Simulation summary

Crystal; Space group; System; Theory; Remark; Cleavage energy E_cl [J m⁻²]
C; Fmmm; 2D form, 2 layers thick; DFT (PBE); doubtful: it includes the strain energy of another functional's geometry; -0.08
SnCuO2; P4mm; sheet, 1 layer; rVV10; -; 0.37
Hf4ZrSe10; C2/m; sheet, 2 layers; r2SCAN+D3(BJ); -; 0.37
Hf3S5Se; R3; sheet, 2 layers; PBE+D3(BJ); -; 0.42
InP; P4/nmm; 2D form, 1L; PBE+D3(BJ); -; 0.83
ε-GaSe; -; 2D form, 4 layers thick; DFT-LDA; -; 0.15
HfSSe; P3m1; 2D form, 5 layers thick; PBE+D3(BJ); -; 0.45
monoclinic InSe; C2/m; sheet, 2 layers; MACE-MPA-0+D3(BJ) (machine-learned potential); -; 0.49
alpha-SnO; -; 2D form, 1L; vdW-DF-cx; -; 0.56
BiSb3SeTe5; Cm; 2D form, 1L; PET-OMat-S+D3(BJ) (machine-learned potential); -; 0.39
As4S3Se3; Cm; sheet, 2 layers; PET-OMat-S+D3(BJ) (machine-learned potential); -; 0.49
4H-CdI2; P63mc; sheet, 1 layer; PET-OMat-S+D3(BJ) (machine-learned potential); -; 0.21
YCI; C2/m; sheet, 2 layers; DFT-LDA; -; 0.13
InAsS4; P2/m; sheet, 2 layers; PBE+D3(BJ); -; 0.38
WSSe; P-3m1; 2D form, 4 layers thick; PBE+D3(BJ); -; 0.62
BiSbSeTe2; C2/m; sheet, 2 layers; PBE+D3; -; 0.36
2H-SnS2; -; 2D form, 1L; SevenNet-0+D3(BJ) (machine-learned potential); -; 0.27
CuGaO2; R3m; sheet, 2 layers; rev-vdW-DF2; doubtful; 0.30
Sn2PtS4Se2; C2/m; 2D form, 2 layers thick; SevenNet-l3i5+D3(BJ) (machine-learned potential); -; 0.41
CuSbPCl; P3m1; 2D form, 3 layers thick; SevenNet-0+D3(BJ) (machine-learned potential); -; 0.62
Sb2Te3; R-3m; sheet, 2 layers; PBE+D3(BJ); -; 0.49
SnZnSe2; R3m; sheet, 4 layers; PET-OMat-S+D3(BJ) (machine-learned potential); -; 0.38
Sb2STe2; R3m; 2D form, 2 layers thick; PBE+D3(BJ); -; 0.54
SbGaSe2Te; R3m; 2D form, 3 layers thick; SevenNet-0 (machine-learned potential); doubtful: it includes the strain energy of another functional's geometry; -0.17
BiSbTe3; R3m; 2D form, 2 layers thick; PBE+D3(BJ); -; 0.47
monoclinic CrCl3; -; 2D form, 2 layers thick; rev-vdW-DF2; -; 0.22
NiPS3; C2/m; 2D form, 2 layers thick; PBE+D3(BJ); not the ground state; 0.39
BP; Fmm2; 2D form, 2 layers thick; rev-vdW-DF2; -; 0.35
1T-TiSe2; -; 2D form, 1L; optB88-vdW; -; 0.41
ZrTe2; P-3m1; 2D form, 1L; PBE+D3(BJ); -; 0.57
Sn4Se5S3; Cm; sheet, 2 layers; MACE-MPA-0+D3(BJ) (machine-learned potential); -; 0.37
LuOBiS2; P4/nmm; 2D form, 1L; SevenNet-l3i5+D3(BJ) (machine-learned potential); -; 0.73